compound	symmetry	method	magnetic moment per formula unit [μB]
VW3S3Se5	P3m1	DFT-LDA	0.42
cubic Cs2ZnFe(CN)6	Fm-3m	r²SCAN+rVV10	0.00
rhombohedral PdNi	R-3m	PW91	1.07
cubic Gd2PdAu	Fm-3m	DFT (PBE)	0.00